Calculated properties

formula, space group, functional, result
Sn2Be2SSe3, P3m1, r2SCAN, conventional cell volume 201.4 Å³; number of formula units Z 1
Ca2Au3Ga, R-3m, LDA, "conventional cell volume (hexagonal axes, 18 atoms) 351.3 Å³; volume per atom 19.52 Å³"
Cd2ZnSe3, I-4m2, MACE-MPA-0+D3(BJ) (machine-learned potential), conventional cell volume 320.8 Å³; number of atoms in the cell 12
tetragonal MgY2, P4/mmm, PBEsol, conventional cell volume 168.7 Å³; number of atoms in the cell 6; volume per atom 28.11 Å³
monoclinic Ca2Sc4SiSe5, P2/m, r2SCAN, conventional cell volume 265.3 Å³; number of atoms in the cell 12
WO3, R-3c, r2SCAN, "conventional cell volume (hexagonal axes, 24 atoms) 313.4 Å³"
orthorhombic Y3Au3Ag3AlGa2, Imm2, PET-OMat-S (machine-learned potential), conventional cell volume (Z = 2) 477.1 Å³
HfVB2, Amm2, MS-B86bl, conventional cell volume (8 atoms) 88.01 Å³
tetragonal NaLiH2, P4/mmm, r2SCAN+D4, conventional cell volume (4 atoms) 44.44 Å³; volume per atom 11.11 Å³
trigonal NaTbSnCl6, P-31c, r2SCAN+rVV10, conventional cell volume 496.8 Å³; number of formula units Z 2
ZrSiO4, P-4m2, PBE, conventional cell volume (6 atoms) 62.96 Å³
LaYH4, I41/amd, r2SCAN, conventional cell volume 321.4 Å³; number of atoms in the cell 24
cubic SrTiO3, Pm-3m, AM05, conventional cell volume 59.15 Å³; number of atoms in the cell 5; volume per atom 11.83 Å³
LaFePtSi2, I-4m2, MACE-MPA-0 (machine-learned potential), conventional cell volume 173.7 Å³; number of formula units Z 2; volume per atom 17.37 Å³
monoclinic InB3N4, Cm, SevenNet-0 (machine-learned potential), conventional cell volume (16 atoms) 174.0 Å³
rhombohedral TaNb3C3, R3m, r2SCAN+SOC, conventional cell volume (hexagonal axes) 261.2 Å³; number of formula units Z 3
orthorhombic La2Ni2GaAs, Imm2, PBEsol, conventional cell volume 244.3 Å³; number of atoms in the cell 12
monoclinic Fe2P2O7, P2_1/c, r2SCAN+rVV10, conventional cell volume 238.9 Å³; number of atoms in the cell 22
monoclinic K2ZrSnSe4, P2/m, r2SCAN+rVV10, conventional cell volume 222.4 Å³; number of formula units Z 1; volume per atom 27.80 Å³
CaScLi2Ga2, P-3m1, PET-OMat-S (machine-learned potential), conventional cell volume (6 atoms) 126.1 Å³; volume per atom 21.02 Å³
tetragonal GaAl2BN4, I-42m, PBE, conventional cell volume (16 atoms) 152.8 Å³
orthorhombic SmV2Ga2Al8, Cmcm, PBE, conventional cell volume 899.6 Å³; number of formula units Z 4
monoclinic Pb4SSeTe2, C2, PBEsol, conventional cell volume 974.2 Å³; number of formula units Z 4; volume per atom 30.44 Å³
orthorhombic SrGePN3, Cmc2_1, r2SCAN+rVV10, conventional cell volume 358.8 Å³; number of atoms in the cell 24